Computed values

When a-Fe$_{45}$B$_{26}$Co$_{18}$Nb$_{11}$ is calculated with r2SCAN (remark: a learned potential made the glass), the lattice vibrational entropy at 300 K is 2.93 k_B per atom and the zero-point energy (ZPE) is 51.6 meV atom⁻¹.
When W2Mo9 [C2/m] is calculated with r2SCAN, the energy above the hull (EAH) is 2 meV atom⁻¹, the crystal binding energy relative to isolated atoms is 6.06 eV/atom, the Fermi-level density of states is 0.52 per eV per atom, the γ$_{bare}$ is 13.4 mJ/(mol K²), the ρ$_{calc}$ is 11.85 g/cm³ and the formation energy with SOC is 0.003 eV/atom.
We ran r2SCAN, harmonic on BaCu3S3 [Pm-3n] (element: Ba) and found that its upper edge divided by lower edge of the lowest-frequency gap in the r2SCAN phonon spectrum (set to 1 without a gap) is 1.21, its E$_{ZPE}$ (r2SCAN) is 30.5 meV atom⁻¹, its DFT (r2SCAN) vibrational entropy at T = 298 K is 266.0 J/(mol K), its average vibrational frequency of Ba (r2SCAN) is 45 1/cm and its r²SCAN average force constant of barium is 19 N/m.
We ran r2SCAN on Mn$_{17}$Si$_{2}$C$_{4}$ [No. 11] and found that its energy above the hull (EAH) is 58 meV atom⁻¹, its crystal binding energy relative to isolated atoms is 4.21 eV/atom, its Fermi-level density of states is 0.50 per eV per atom, its γ$_{bare}$ is 26.9 mJ/(mol K²) and its ρ$_{calc}$ is 6.65 g/cm³.
We ran r2SCAN, harmonic, at constant volume on Al$_{5}$C$_{3}$N [No. 194] and found that its r2SCAN harmonic phonon heat capacity at 298 K is 145.8 J/(mol K).
We ran r2SCAN on ScHfW$_{4}$ [No. 216] and found that its energy above the hull (EAH) is 46 meV atom⁻¹, its crystal binding energy relative to isolated atoms is 7.08 eV/atom, its Fermi-level density of states is 0.62 per eV per atom, its γ$_{bare}$ is 8.70 mJ/(mol K²), its ρ$_{calc}$ is 14.55 g/cm³ and its formation energy with SOC is -0.027 eV/atom.
When Ti$_{3}$Pt [No. 221] is calculated with PBEsol+DMFT, the Sommerfeld coefficient γ is 16.968 mJ/(mol K²).
We ran r2SCAN on YAgAs$_{2}$ [No. 129] and found that its energy above the hull (EAH) is 49 meV atom⁻¹, its crystal binding energy relative to isolated atoms is 4.04 eV/atom, its Fermi-level density of states is 0.20 per eV per atom, its γ$_{bare}$ is 1.88 mJ/(mol K²) and its ρ$_{calc}$ is 7.02 g/cm³.